DFT results

| compound | symmetry | theory | result |
|---|---|---|---|
| GaFe4Ti | F-43m, cubic | r²SCAN | Ti 3d PDOS at EF (states/eV/Ti atom) 0.33; Fe 3d PDOS at EF (states/eV/Fe atom) 0.41; Ga 4s PDOS at EF (states/eV/Ga atom) 0.031; Ga 4p PDOS at EF (states/eV/Ga atom) 0.27 |
| Pd6SnTe | P4/mmm | r²SCAN | Pd 4d PDOS at EF (states/eV/Pd atom) 0.49; Sn 5s PDOS at EF (states/eV/Sn atom) 0.068; Sn 5p PDOS at EF (states/eV/Sn atom) 0.35; Te 5s PDOS at EF (states/eV/Te atom) 0.052; Te 5p PDOS at EF (states/eV/Te atom) 1.12 |
| Nb3AsSe3 | P6_3/m, hexagonal | r²SCAN | Nb 4d PDOS at EF (states/eV/Nb atom) 0.96; As 4s PDOS at EF (states/eV/As atom) 0.004; As 4p PDOS at EF (states/eV/As atom) 0.17; Se 4p PDOS at EF (states/eV/Se atom) 0.18 |
| Al4GaZn7 | P-3m1, trigonal | r²SCAN | Zn 3d PDOS at EF (states/eV/Zn atom) 0.010; Ga 4s PDOS at EF (states/eV/Ga atom) 0.11; Ga 4p PDOS at EF (states/eV/Ga atom) 0.22; Al 3p PDOS at EF (states/eV/Al atom) 0.24 |
| Pd8Bi2S | Immm | r²SCAN | Pd 4d PDOS at EF (states/eV/Pd atom) 0.36; Bi 6s PDOS at EF (states/eV/Bi atom) 0.16; Bi 6p PDOS at EF (states/eV/Bi atom) 0.45; S 3p PDOS at EF (states/eV/S atom) 0.33 |
| NiTi6Sb2 | P-62m, hexagonal | r²SCAN | Ti 3d PDOS at EF (states/eV/Ti atom) 0.84; Ni 3d PDOS at EF (states/eV/Ni atom) 0.32; Sb 5s PDOS at EF (states/eV/Sb atom) 0.003; Sb 5p PDOS at EF (states/eV/Sb atom) 0.044 |
| Ga3Pt4La2P | P-4m2, tetragonal | r²SCAN | La 5d PDOS at EF (states/eV/La atom) 0.79; La 4f PDOS at EF (states/eV/La atom) 0.081; Pt 5d PDOS at EF (states/eV/Pt atom) 0.34; Ga 4s PDOS at EF (states/eV/Ga atom) 0.051; Ga 4p PDOS at EF (states/eV/Ga atom) 0.53; P 3p PDOS at EF (states/eV/P atom) 0.16 |
| Sn3RhCa3 | C2/m, monoclinic | r²SCAN | Ca 3d PDOS at EF (states/eV/Ca atom) 0.30; Rh 4d PDOS at EF (states/eV/Rh atom) 0.65; Sn 5s PDOS at EF (states/eV/Sn atom) 0.025; Sn 5p PDOS at EF (states/eV/Sn atom) 0.42 |
| Mg2Sc6CO | Fm-3m, cubic | r²SCAN | Sc 3d PDOS at EF (states/eV/Sc atom) 1.13; C 2p PDOS at EF (states/eV/C atom) 0.035; O 2p PDOS at EF (states/eV/O atom) 0.009 |
| AlPt3Sr3 | Cmcm, orthorhombic | r²SCAN | Sr 4d PDOS at EF (states/eV/Sr atom) 0.35; Pt 5d PDOS at EF (states/eV/Pt atom) 0.22; Al 3p PDOS at EF (states/eV/Al atom) 0.54 |
| Mn2Nb4Si5 | Ibam, orthorhombic | r²SCAN | Nb 4d PDOS at EF (states/eV/Nb atom) 0.67; Mn 3d PDOS at EF (states/eV/Mn atom) 0.53; Si 3p PDOS at EF (states/eV/Si atom) 0.097 |
| Ga2Ag2La | I4/mmm, tetragonal | r²SCAN | La 5d PDOS at EF (states/eV/La atom) 0.94; La 4f PDOS at EF (states/eV/La atom) 0.083; Ag 4d PDOS at EF (states/eV/Ag atom) 0.069; Ga 4s PDOS at EF (states/eV/Ga atom) 0.050; Ga 4p PDOS at EF (states/eV/Ga atom) 0.47 |
| Al3V2Sc4C3 | C2/c, monoclinic | r²SCAN | Sc 3d PDOS at EF (states/eV/Sc atom) 0.58; V 3d PDOS at EF (states/eV/V atom) 0.93; Al 3p PDOS at EF (states/eV/Al atom) 0.33; C 2p PDOS at EF (states/eV/C atom) 0.10 |
| Al3Pd | P2_1/m, monoclinic | r²SCAN | Pd 4d PDOS at EF (states/eV/Pd atom) 0.14; Al 3p PDOS at EF (states/eV/Al atom) 0.20 |
| Ti3C2P | P6_3/mmc, hexagonal | r²SCAN | Ti 3d PDOS at EF (states/eV/Ti atom) 0.60; C 2p PDOS at EF (states/eV/C atom) 0.085; P 3p PDOS at EF (states/eV/P atom) 0.24 |
| lacunar spinel Ta4GaSe8 | - | r²SCAN | Ga 4s PDOS at EF (states/eV/Ga atom) 0.010; Ga 4p PDOS at EF (states/eV/Ga atom) 0.11; Ta 5d PDOS at EF (states/eV/Ta atom) 1.46; Se 4p PDOS at EF (states/eV/Se atom) 0.11 |
| Ga5MgSc4 | P4/mmm, tetragonal | r²SCAN | Sc 3d PDOS at EF (states/eV/Sc atom) 0.77; Ga 4s PDOS at EF (states/eV/Ga atom) 0.066; Ga 4p PDOS at EF (states/eV/Ga atom) 0.25 |
| Sn3FeSc3 | C2/m, monoclinic | r²SCAN | Sc 3d PDOS at EF (states/eV/Sc atom) 0.72; Fe 3d PDOS at EF (states/eV/Fe atom) 0.78; Sn 5s PDOS at EF (states/eV/Sn atom) 0.009; Sn 5p PDOS at EF (states/eV/Sn atom) 0.19 |
| ScZr2N2 | Immm | r²SCAN | Sc 3d PDOS at EF (states/eV/Sc atom) 0.78; Zr 4d PDOS at EF (states/eV/Zr atom) 0.88; N 2p PDOS at EF (states/eV/N atom) 0.092 |
| SnPdLa | P-62m, hexagonal | r²SCAN | La 5d PDOS at EF (states/eV/La atom) 0.31; La 4f PDOS at EF (states/eV/La atom) 0.031; Pd 4d PDOS at EF (states/eV/Pd atom) 0.092; Sn 5s PDOS at EF (states/eV/Sn atom) 0.027; Sn 5p PDOS at EF (states/eV/Sn atom) 0.16 |
| Rh2MnW | I4/mmm, tetragonal | r²SCAN | W 5d PDOS at EF (states/eV/W atom) 0.60; Mn 3d PDOS at EF (states/eV/Mn atom) 0.50; Rh 4d PDOS at EF (states/eV/Rh atom) 0.29 |
| BaPd2SnBi | P21/m | r²SCAN+rVV10 | Ba 5d PDOS at EF (states/eV/Ba atom) 0.29; Pd 4d PDOS at EF (states/eV/Pd atom) 0.25; Sn 5s PDOS at EF (states/eV/Sn atom) 0.050; Sn 5p PDOS at EF (states/eV/Sn atom) 0.50; Bi 6s PDOS at EF (states/eV/Bi atom) 0.052; Bi 6p PDOS at EF (states/eV/Bi atom) 0.50 |
| Bi2GaY5 | Pnma, orthorhombic | r²SCAN+rVV10 | Y 4d PDOS at EF (states/eV/Y atom) 0.58; Ga 4s PDOS at EF (states/eV/Ga atom) 0.015; Ga 4p PDOS at EF (states/eV/Ga atom) 0.15; Bi 6s PDOS at EF (states/eV/Bi atom) 0.004; Bi 6p PDOS at EF (states/eV/Bi atom) 0.043 |
| GaRhRu2Sc4 | R-3m, rhombohedral | r²SCAN | Sc 3d PDOS at EF (states/eV/Sc atom) 0.50; Ru 4d PDOS at EF (states/eV/Ru atom) 0.43; Rh 4d PDOS at EF (states/eV/Rh atom) 0.28; Ga 4s PDOS at EF (states/eV/Ga atom) 0.072; Ga 4p PDOS at EF (states/eV/Ga atom) 0.56 |